* calcium zinc telluride (CaZn₂Te₃) [Cc, monoclinic]: strained cells' stresses (r2SCAN+rVV10) longitudinal modulus, as AMSET was given it 49 GPa
* strontium platinum arsenide (Sr₄PtAs₂) [I4̄2d, tetragonal], temperature: 900, bands: hse06, carriers: electrons, doping: 19: strained cells' stresses (r2SCAN+rVV10) longitudinal modulus, as AMSET was given it 76 GPa